Calculated properties

Crystal; Symmetry; Method; Energy above the ground-state hull [meV/atom]; Cohesive energy E_c [eV atom⁻¹]; Density [g/cm^3]
C10H18N2O3; P21; r2SCAN+rVV10; 174; 4.43; 1.33